{"formula": "iridium disulfide", "sg": "P-1", "xc": "r2SCAN+rVV10", "interband absorption edge [eV]": 0.39, "fraction of incident sunlight absorbed by an opaque specimen [%]": 59, "luminous transmittance T_lum for a 10 nm thin film [%]": 27, "hyperbolic spectral bandwidth Δ(ħω) [eV]": 0.00, "mean imaginary dielectric constant ε₂ due to interband transitions at wavelengths of 800 to 2500 nm": 4.9}